Computed values

1. GaAs (P42/mnm): r2SCAN unit-cell volume 192.3 Å³, number of atoms in the cell 8
2. Al<sub>6</sub>NP<sub>2</sub>As<sub>3</sub> (Cm, #8): LDA volume of the conventional unit cell 456.6 Å³, number of formula units Z 2